DFT results

When FrFePO4·6H2O (space group Imm2, orthorhombic) is calculated with HSE06, the maximum magnitude of the atomic-sphere moment μ(Fe) is 3.52 μ_B.
When V4Cr (space group R-3m, rhombohedral) is calculated with PBEsol, the lowest ω_opt(Γ) (< 0 if imaginary) is 221.4 cm⁻¹.
When Ba2PbF6 (space group Immm, orthorhombic) (-0.8% biaxial strain in the (010) plane) is calculated with r2SCAN, the calculated band gap E_g is 5.4 eV.
When P-3m1 Ag2BaS2(0001) on P42/mnm GeO2(100) is calculated with r²SCAN+rVV10 with HSE06 band edges, the valence band offset (Ag2BaS2 relative to GeO2) is 3.30 eV and the conduction band offset (Ag2BaS2 relative to GeO2) is 1.54 eV.
We ran r²SCAN+rVV10 with HSE06 band edges on InGaSb2(100) [zincblende (110)] on a GaSb(110) substrate and found that its valence band offset (InGaSb2 relative to GaSb) is 0.0979 eV and its conduction band offset (InGaSb2 relative to GaSb) is -0.404 eV.
We ran r2SCAN on Dy2Zn(SO4)2(TeO3)2 (space group P-1, triclinic) and found that its n-type DOS effective mass is 3.5 m_0, its effective density of states in the conduction band at room temperature is 1.7e+20 cm⁻³, its energy offset of the second conduction band from the first is 0.30 eV, its effective mass of holes is 5.2 m_0, its m_dh* is 7.1 m_0 and its effective density of states in the valence band at room temperature is 4.7e+20 cm⁻³.
We ran WC on silica (space group I4/m, tetragonal) and found that its calculated band gap E_g is 6.4 eV. In experiments on SiO2 (amorphous, fused silica), the band gap is 9.0 eV (298 K).
When LaPdPtGa (space group P-6m2, hexagonal) is calculated with r2SCAN, the bulk modulus B_0 is 103 GPa.